Pb3Sn2S2Se3 (R3m), Br at the S position (Br_S) (next to 6 Pb), dopant: Br, 12.5% | TPSS | computed energy gap between occupied and unoccupied states 0.000 eV
Rb2Pt(CN)4 (Imma) | r²SCAN | dimensionless Fröhlich coupling strength for electrons 4.91 | stabilisation energy of the electron polaron 87 meV | mean longitudinal optical phonon energy 17 meV